Simulation summary

## MgNiSi (Pnma)
PBEsol results
remark: without LO-TO splitting
highest-frequency Γ mode without LO–TO splitting: 386 cm-1

## Fdd2 Y3Ge5(010) on Pnma NiSi(001)
r2SCAN+rVV10 results
work of separation: 2.36 J/m^2
shortest nearest-neighbor distance across the interface: 2.37 Å
contact potential: -0.94 eV

## tetragonal Co₅Ni₄ (No. 139)
r2SCAN results
Co 3d projected DOS at the Fermi level (states/eV per Co atom): 0.77
Ni 3d projected DOS at the Fermi level (states/eV per Ni atom): 0.80

## orthorhombic Ca₂AuZn₃ (No. 69)
r2SCAN results
N(E_F) with SOC: 0.45 per eV per atom

## weberite-type Gd₃TaO₇ (No. 20)
r2SCAN results
modulus of rigidity: 82.2 GPa
Young's modulus E: 207 GPa
Poisson's ratio ν: 0.26
density: 8.37 g/cc
bulk modulus (K): 137 GPa
universal anisotropic index: 0.38

## monoclinic K₂Ag₂ThS₄ (No. 12)
PBEsol results
shear modulus (VRH average): 18.29 GPa
E_Hill: 47.30 GPa
Poisson's ratio (Hill): 0.293
polycrystalline P-wave velocity: 3.543 km/s
transverse elastic wave velocity in the polycrystal: 1.917 km/s

## tetragonal ZnCoGeO₄ (No. 91)
r2SCAN+U results
Co quadrupolar coupling constant C_Q (absolute value): 117 MHz
highest Co NQR frequency: 24.9 MHz
V_zz(Ge): 1.70 ×10²¹ V/m²
EFG asymmetry (Ge): 0.38
Ge quadrupolar coupling constant C_Q (absolute value): 8.08 MHz
highest Ge NQR frequency: 1.33 MHz

## Cs2CuAuBr2Cl4 (I4/mmm)
r2SCAN+rVV10 results
formation enthalpy: -1.27 eV/atom

## tetragonal La₂RuIrB₂N₂ (No. 115)
r2SCAN results
average interband contribution to Im(ε) in the 800–2500 nm range: 19

## SrCaO2 (I41/amd), F on O's site
r2SCAN with HSE06 band edges results
remark: further charges may be stable
transition level ε(+/0) measured from the VBM: 5.00 eV
transition level ε(+/0) measured down from the CBM: 0.02 eV

## rhombohedral BaTiO3 (R3m)
r2SCAN shifted to the HSE06 gap results
refractive index in the long-wavelength limit: 2.21
electronic dielectric constant: 4.87
real part of the complex refractive index at 589 nm: 2.28
long-wavelength refractive-index anisotropy: 0.074
double refraction for 589 nm light: 0.085
Abbe's number: 23
experimental value: BaTiO3 (P4mm): refractive index 2.365 (at 546 nm), electronic permittivity 5.8 (from n squared); BaTiO3 (tetragonal, P4mm): size of the birefringence 0.072 (single crystal, at 546.1 nm)

## tetragonal Sc₈Ru₂ZnCu (No. 139)
PBEsol results
formation enthalpy: -0.30 eV/atom

## Ba2WO5 (Pnma), at 300 K
r2SCAN results
median group velocity of heat-carrying phonons along the direction of lowest thermal conductivity: 1.7 km/s
median heat-carrier lifetime in the least thermally conductive direction: 5.0 ps

## monoclinic CaSnCl₄ (No. 12)
HSE06+BSE results
lowest direct exciton binding energy: 0.637 eV
lowest optically allowed excitonic transition energy: 3.323 eV
BSE refractive index at 589 nm: 2.159

## Pt-for-Ti substitution at the TiSi/Si interface, TiSi(010) ∥ Si(110), 1.59×10¹⁴ per cm²
r2SCAN results
remark: another sort of site lies lower; a nearly equal site gives another shift; the contact is strongly strained; an idealized interface; this method failed its lab check
interfacial segregation energy relative to bulk TiSi: -0.91 eV

## vertical BN/MoSe₂ heterostructure of monolayers
r2SCAN+rVV10 with HSE06 band edges results
remark: this method failed a lab check: barrier for holes
valence band offset E_v(MoSe₂) − E_v(BN): 1.10 eV

## monoclinic K₃Sr₂USe₆ (No. 12)
r2SCAN+rVV10 shifted to the HSE06 gap results
calculated optical absorption onset relative to E_g: 0.30 eV
direct absorption onset at α = 10 μm⁻¹: 2.86 eV
direct contribution to the absorption coefficient at 589 nm: 0.00 per μm
ideal solar cell efficiency for a 0.5 μm thick absorber with direct absorption only: 9.6 %

## TiAu3 (Pmmn)
r2SCAN results
volume: 16.9 Å^3/atom

## La3MgAlS7 (P63), interstitial H
r2SCAN with HSE06 band edges results
remark: further charges may be stable
transition level ε(+/-) measured from the VBM: 1.93 eV
transition level ε(+/-) measured down from the CBM: 1.44 eV

## monoclinic Ag₂CdSiSe₃S (No. 8)
r2SCAN results
remark: the crystal is unstable
reaction energy for release of solid selenium: 0.27 eV per Se atom

## trigonal Tl₂Zr(PO₄)₂ (No. 147)
r2SCAN results
m_h* (ab plane): 3.8 m₀
effective mass of holes in the c direction: 13 m₀

## trigonal Ba₃Mg₂Cu₂Bi₄ (No. 164)
vdW-DF3-opt2 results
shear modulus (VRH average): 24.31 GPa
E_Hill: 60.30 GPa
c11: 74.81 GPa
c12: 26.23 GPa
c13: 22.48 GPa
c33: 59.36 GPa

## monoclinic Li₂PbZnO₄ (No. 10)
HSE06 results
calculated energy band gap: 2.60 eV

## Mg3(AsO4)2 (Cmce)
r2SCAN results
m_e*[010]: 0.39 m₀
electron effective mass along [001]: 0.43 m₀
m_e* along a: 0.44 m₀